Computed values

1. hexagonal La2O3 in P-3m1, interstitial As, in the growth that favours it most: r2SCAN with HSE06 band edges (remark: further charges may be stable) defect formation energy of the +5 charge state for E<sub>F</sub> at the valence band edge -6.33 eV, defect formation energy of the +4 charge state for E<sub>F</sub> at the valence band edge -4.76 eV, defect formation energy of the +3 charge state for E<sub>F</sub> at the valence band edge -4.13 eV, defect formation energy of the +2 charge state for E<sub>F</sub> at the valence band edge -0.85 eV, defect formation energy of the +1 charge state for E<sub>F</sub> at the valence band edge 1.75 eV, defect formation energy of the 0 charge state for E<sub>F</sub> at the valence band edge 5.18 eV
2. C<sub>6</sub>H<sub>6</sub>Br<sub>2</sub>O<sub>3</sub> in C2/c, #15: r2SCAN+rVV10 m<sub>e</sub>* along b 1.7 m_e, electron mass 2° off the a-axis 4.6 m_e, electron mass 2° off the ab-plane normal 38 m_e